Calculated properties

Calculations on P63/mcm Sc5Si3(0001) on top of P4/mmm K2PtCl4(100) with r²SCAN+rVV10 (remark: this method failed a lab check: work of separation) yield an ideal work of separation of 2.19 J/m2.
Calculations on monoclinic praseodymium nickel zirconium oxide (Pr2NiZrO6) in P21/c with r²SCAN+U yield an electron density-of-states effective mass of 5.0 m0, a conduction band effective density of states N_c at room temperature of 2.8e+20 cm⁻³, an energy offset of the next same-spin conduction band of 0.00 eV, an effective hole mass of 11 m0, a hole density-of-states effective mass of 16 m0 and a valence-band effective DOS at room temperature of 1.6e+21 cm⁻³.
Calculations on tetragonal OsRb2O2Br4 in I4/mmm with r²SCAN+rVV10 yield an E above hull of 31 meV/atom, an E_coh of 3.69 eV atom⁻¹, a volumetric mass density of 4.67 g/cm^3 and an E_form (SOC) of -1.260 eV atom⁻¹.
Calculations on orthorhombic SiNF in Pmn21 with r²SCAN+rVV10 yield a one-dimensional r.m.s. amplitude of vibration of silicon atoms at 298 K of 0.074 Å, a one-dimensional r.m.s. amplitude of vibration of nitrogen atoms at 298 K of 0.082 Å and a one-dimensional r.m.s. amplitude of vibration of fluorine atoms at 298 K of 0.111 Å.